Calculated properties

C14H24LiP [P-1] by r²SCAN+rVV10 -> lithium electric field gradient (V_zz) -0.28 ×10²¹ V/m², η_Q(Li) 0.02, Li quadrupolar coupling magnitude 0.268 MHz, Li NQR frequency ν_NQR (highest line) 0.134 MHz, phosphorus electric field gradient (V_zz) -3.66 ×10²¹ V/m², η_Q(P) 0.15
La2Pt4AgAl3 [P-4m2] by r2SCAN meta-GGA -> ΔE_f -1.04 eV/atom